Calculated properties

triclinic Ag-Zn compound Ag5Zn2 in P-1 / SG4 / calculated band gap: 0.0 eV
orthorhombic GeAsSe(001) with a scheelite-type ZrGeO4(001) overlayer / r²SCAN+rVV10 with HSE06 band edges / valence offset (film less substrate): -2.05 eV / conduction offset (film less substrate): 1.50 eV